| Crystal | Symmetry | lab value | Theory | Result |
|---|---|---|---|---|
| KNa2AlH6 | R3, no. 146 | - | r2SCAN meta-GGA | energy above hull 61 meV/atom; cohesive energy 2.30 eV/atom; density 1.46 g/cm³ |
| SrCu4S3 | Cmcm | - | r2SCAN meta-GGA | energy above hull 32 meV/atom; cohesive energy 4.03 eV/atom; density 5.33 g/cm³ |
| Sr2PdPtO6 | R-3, no. 148 | - | r2SCAN meta-GGA | energy above hull 55 meV/atom; cohesive energy 4.66 eV/atom; density 7.65 g/cm³; formation energy with spin-orbit coupling -1.635 eV/atom |
| Ba2ScInTe5 | Cmc2_1, no. 36 | - | r²SCAN+rVV10 | energy above hull 5 meV/atom; cohesive energy 4.13 eV/atom; density 5.63 g/cm³; formation energy with spin-orbit coupling -1.479 eV/atom |
| Ba2AlSiP | P21/m | - | r²SCAN+rVV10 | energy above hull 80 meV/atom; cohesive energy 4.08 eV/atom; density 3.73 g/cm³ |
| Sr3Nb2O8 | R-3m, no. 166 | - | r2SCAN meta-GGA | energy above hull 62 meV/atom; cohesive energy 6.29 eV/atom; density 4.70 g/cm³ |
| Cs3Hg2Br5Cl2 | I4/mmm | - | r²SCAN+rVV10 | energy above hull 28 meV/atom; cohesive energy 2.56 eV/atom; density 4.92 g/cm³; formation energy with spin-orbit coupling -1.399 eV/atom |
| Cu2FeSiS4 | I-42m, no. 121 | Cu2FeSiS4 (orthorhombic, Pmn21): density = 3.85 g/cm³ (calculated from X-ray cell) | r2SCAN meta-GGA | energy above hull 0.0 meV/atom; cohesive energy 4.20 eV/atom; density 3.95 g/cm³ |
| AgTcH2F8 | P-1 | - | r²SCAN+rVV10 | energy above hull 38 meV/atom; cohesive energy 3.71 eV/atom; density 4.03 g/cm³ |
| RaMoF5 | P2_12_12_1, no. 19 | - | r²SCAN+U | energy above hull 0.0 meV/atom; density 6.25 g/cm³; formation energy with spin-orbit coupling -3.400 eV/atom |
| AgSeO3 | C2/m, no. 12 | - | r²SCAN+rVV10 | energy above hull 56 meV/atom; cohesive energy 3.45 eV/atom; density 5.02 g/cm³ |
| SrVO3 | I4/mcm, no. 140 | - | r²SCAN+U | energy above hull 0.0 meV/atom; density 5.39 g/cm³ |
| C16H12FIO2S | P-1 | - | r²SCAN+rVV10 | energy above hull 249 meV/atom; cohesive energy 5.05 eV/atom; density 1.89 g/cm³; formation energy with spin-orbit coupling -0.125 eV/atom |
| Ba2CuTi2F14 | C2/c, no. 15 | - | r²SCAN+U | energy above hull 56 meV/atom; density 4.21 g/cm³ |
| Rb2SrCuCl5 | Cmc2_1, no. 36 | - | r²SCAN+rVV10 | energy above hull 39 meV/atom; cohesive energy 3.70 eV/atom; density 3.23 g/cm³ |
| ordered InI0.2Cl0.8 | C2/m, no. 12 | - | r²SCAN+rVV10 | energy above hull 58 meV/atom; cohesive energy 2.85 eV/atom; density 4.59 g/cm³; formation energy with spin-orbit coupling -0.845 eV/atom |
| RbKNiH6 | P3m1, no. 156 | - | r²SCAN+rVV10 | energy above hull 46 meV/atom; cohesive energy 2.53 eV/atom; density 2.57 g/cm³ |
| FeAl2I8 | C2/m, no. 12 | - | r²SCAN+U+rVV10 | energy above hull 0.0 meV/atom; density 4.41 g/cm³; formation energy with spin-orbit coupling -0.639 eV/atom |
| K2VF5 | Immm, no. 71 | - | r²SCAN+U | energy above hull 5 meV/atom; density 2.82 g/cm³ |
| Fe3Ge2O8 | P2_1/c, no. 14 | - | r²SCAN+U | energy above hull 14 meV/atom; density 5.03 g/cm³ |
| K3Ce3NpS8 | R-3m, no. 166 | - | r²SCAN+rVV10 | energy above hull 26 meV/atom; cohesive energy 5.09 eV/atom; density 3.89 g/cm³ |
| Li3CuNb4O12 | P1, no. 1 | - | r2SCAN meta-GGA | energy above hull 26 meV/atom; cohesive energy 6.04 eV/atom; density 5.01 g/cm³ |
| Ba2(BO3)Cl | P-3m1, no. 164 | - | r2SCAN meta-GGA | energy above hull 0.0 meV/atom; cohesive energy 5.92 eV/atom; density 4.37 g/cm³ |
| SrLaCuSeS2 | Cmcm, no. 63 | - | r²SCAN+rVV10 | energy above hull 46 meV/atom; cohesive energy 5.10 eV/atom; density 4.84 g/cm³ |